Simulation summary

Crystal; Symmetry; Theory; Result
Cs2GeAs2; Ibam; vdW-DF-cx; volume 35.9 Å^3/atom
monoclinic CrPSe₄; C2/m, no. 12; HSE06; computed minimum vertical gap between the valence and conduction bands 1.27 eV